KPb₂LaCl₈ (Pmmm, #47)
functional: r²SCAN+rVV10
electric field gradient (EFG) V_zz at lanthanum nuclei: 3.38 ×10²¹ V/m²
asymmetry parameter of the electric field gradient at La: 0.12
La quadrupolar coupling magnitude: 16.8 MHz
highest pure quadrupole resonance frequency of lanthanum: 3.60 MHz

ordered SrMg₀.₅Zn₁.₅ (Fmmm, #69)
functional: DFT (r2SCAN)
4d-projected local density of states at the Fermi level per eV per strontium atom: 1.10
3d-projected local density of states at the Fermi level per eV per zinc atom: 0.006

ScAl₃C₃(0001)/SnNb₂O₆(100) junction
functional: r²SCAN+rVV10 with HSE06 band edges
valence band offset E_v(ScAl₃C₃) − E_v(SnNb₂O₆): 1.85 eV
conduction band offset E_c(ScAl₃C₃) − E_c(SnNb₂O₆): 0.10 eV

C₇H₂AgI₃O₂ (P2₁/c, #14)
functional: r²SCAN+rVV10
stiffness coefficient c11: 18.5 GPa
stiffness coefficient c12: 11.8 GPa
stiffness coefficient c13: 12.5 GPa
stiffness coefficient c22: 28.2 GPa
stiffness coefficient c23: 12.7 GPa
stiffness coefficient c33: 38.5 GPa